At the DFT-r2SCAN level, Sc<sub>4</sub>RhPt<sub>2</sub>Ag [R-3m] shows an absorption of a small sphere in water (400 to 700 nm) of 28 μm²/μm³ and an absorption of a small sphere in water (700 to 1350 nm) of 6.2 μm²/μm³.
According to r²SCAN+rVV10, Ba<sub>2</sub>CuAs<sub>2</sub> [C2/m] has an absorption of a small sphere in water (400 to 700 nm) of 12 μm²/μm³ and an absorption of a small sphere in water (700 to 1350 nm) of 2.0 μm²/μm³.
At the DFT-r2SCAN level, Ti2FeCo3 [P-3m1] shows an absorption of a small sphere in water (400 to 700 nm) of 8.5 μm²/μm³ and an absorption of a small sphere in water (700 to 1350 nm) of 4.4 μm²/μm³.
According to DFT-r2SCAN, Sc6P2Se3S [C2/m] has an absorption of a small sphere in water (400 to 700 nm) of 16 μm²/μm³ and an absorption of a small sphere in water (700 to 1350 nm) of 18 μm²/μm³.
According to DFT-r2SCAN, ScPd5Ga [P4/mmm] has an absorption of a small sphere in water (400 to 700 nm) of 11 μm²/μm³ and an absorption of a small sphere in water (700 to 1350 nm) of 5.8 μm²/μm³.
According to DFT-r2SCAN, MnCu<sub>4</sub>Al [Cmmm] has an absorption of a small sphere in water (400 to 700 nm) of 20 μm²/μm³ and an absorption of a small sphere in water (700 to 1350 nm) of 5.9 μm²/μm³.
At the DFT-r2SCAN level, YAu4Ga2Al [R-3m] shows an absorption of a small sphere in water (400 to 700 nm) of 15 μm²/μm³ and an absorption of a small sphere in water (700 to 1350 nm) of 3.7 μm²/μm³.
According to r²SCAN+rVV10, RbMnTe2 [I-4m2] has an absorption of a small sphere in water (400 to 700 nm) of 5.2 μm²/μm³ and an absorption of a small sphere in water (700 to 1350 nm) of 20 μm²/μm³.